DFT results

trigonal VTaBaO<sub>6</sub> in P3 by r²SCAN -> Ta NQCC (absolute value) 966 MHz, highest nuclear quadrupole resonance frequency of tantalum 207 MHz, electric field gradient V<sub>zz</sub> at V 0.36 ×10²¹ V/m², quadrupole asymmetry parameter for vanadium 0.00, V NQCC (absolute value) 0.451 MHz, highest nuclear quadrupole resonance frequency of vanadium 0.097 MHz
monoclinic C<sub>10</sub>H<sub>8</sub>Cl<sub>2</sub>CuN<sub>2</sub> in C2/c by r2SCAN+rVV10 -> Cu NQCC (absolute value) 50.1 MHz, highest nuclear quadrupole resonance frequency of copper 25.1 MHz, electric field gradient V<sub>zz</sub> at Cl 12.5 ×10²¹ V/m², quadrupole asymmetry parameter for chlorine 0.37, Cl NQCC (absolute value) 24.7 MHz, highest nuclear quadrupole resonance frequency of chlorine 12.6 MHz